formula, symmetry, functional, result
monoclinic NiRuP4 (nickel ruthenium phosphide), "P2_1, #4", DFT-r2SCAN, unit cell volume (12 atoms) 172.9 Å³; volume per atom 14.41 Å³
orthorhombic HfTiW intermetallic, "Imma, #74", DFT-r2SCAN, volume of the conventional unit cell 219.0 Å³; number of formula units Z 4